Simulation summary

Calculations on GaAl3O6 [#2] with DFT-r2SCAN yield a volume of the conventional unit cell of 175.6 Å³ and a number of formula units Z of 2.
Calculations on ScSbSe2S [#6] with DFT (LDA) yield a volume of the conventional unit cell (Z = 2) of 236.9 Å³.
Calculations on In4Sb2AsP [P-42m] with DFT-PBE yield a volume of the conventional unit cell (8 atoms) of 256.7 Å³ and a volume per atom of 32.09 Å³.
With DFT-r2SCAN, we obtain for PrBS3 [#15] a unit cell volume (20 atoms) of 465.4 Å³.